Simulation summary

Crystal  Symmetry  Method  Result
Sc7Zr2S11  P-1  r2SCAN+rVV10  conventional cell volume (20 atoms) 378.2 Å³
Au2In3  P-3m1  MS-PBEl  unit cell volume 114.4 Å³; number of atoms in the cell 5; volume per atom 22.88 Å³
Hf2PtSe4TeS  Cm  PET-OMat-S+D3(BJ) (machine-learned potential)  unit-cell volume 417.0 Å³; number of formula units Z 2; volume per atom 23.17 Å³
K2AuCl4  P4/mmm  MACE-MPA-0 (machine-learned potential)  volume of the conventional unit cell (7 atoms) 222.8 Å³
TiCu  P-6m2  MACE-MPA-0 (machine-learned potential)  cell volume (Z = 1) 29.08 Å³
stannite Cu2CdSnSe4  -  DFT-LDA  volume of the unit cell 375.7 Å³; number of atoms in the cell 16; volume per atom 23.48 Å³
SrZnSn  P63/mmc  r2SCAN meta-GGA  unit cell volume 169.3 Å³; number of atoms in the cell 6
PbHgSe2  R3m  rev-vdW-DF2  unit cell volume (hexagonal axes) 367.3 Å³; number of atoms in the cell 12